Simulation summary

G0W0@HSE06 gives orthorhombic LiMnVO4 (Cmcm) a minimum spin-conserving direct band gap (HSE06+G0W0) of 4.22 eV, a CBM exchange splitting (G0W0, HSE06 starting point) of 0.00 eV, a G₀W₀(HSE06) fundamental gap of 4.13 eV and a valence band edge spin splitting (HSE06+G0W0) of 0.00 eV.